DFT results

At the r2SCAN meta-GGA level, Ta₄CoSi (P4/mcc) shows a net moment per formula unit of 0.00 μB. According to WC, Heusler MnCo₂Si has a net moment per formula unit of 5.00 μB. At the r2SCAN+D3 level, Cr₂₃C₆ (Fm-3m) shows a net moment per formula unit of 1.41 μB. At the r2SCAN meta-GGA level, Ra₂MgSi₂O₇ (P-42₁m) shows a net moment per formula unit of 0.00 μB. According to r2SCAN meta-GGA, Al₂GeO₅ (Cmcm) has a net moment per formula unit of 0.00 μB. According to r2SCAN meta-GGA, Rh₃Ni₄ (I4/mmm) has a net moment per formula unit of 5.99 μB. According to r2SCAN meta-GGA, Fe2GeO5 (I41/amd) has a net moment per formula unit of 0.00 μB. At the r2SCAN+rVV10 level, Sr15LaBi12Br4 (C2221) (remark: the magnetic order is undecided) shows a net moment per formula unit of 1.00 μB. According to r2SCAN meta-GGA, Lu₂RhIr (P4/mmm) (remark: the magnetic order is undecided) has a net moment per formula unit of 0.09 μB. At the r2SCANh level, nine-layer rhombohedral BaRuO₃ (remark: in its own antiferromagnetic order) shows a net moment per formula unit of 0.00 μB. At the DFT (PBEsol) level, Cs2CoRhS4 (Imm2) (remark: another spin order may be lower) shows a net moment per formula unit of 0.59 μB. According to r2SCAN+SOC, PuB₁₂ (Fm-3m) (remark: other calculations of this phase find no net moment) has a net moment per formula unit of 4.14 μB. According to r2SCAN meta-GGA, Ti₂Co₃Al₂ (R3m) (remark: doubtful: two programs disagree under PBEsol; another spin order may be lower) has a net moment per formula unit of 3.97 μB. At the r2SCAN+U level, α-Fe₂O₃ (R-3c) shows a net moment per formula unit of 0.00 μB. At the r2SCAN+U level, Li2Ag3Ni2F10 (I4/mmm) shows a net moment per formula unit of 0.00 μB. According to r2SCAN+rVV10, Tl3TaSe4 (I-43m) has a net moment per formula unit of 0.00 μB.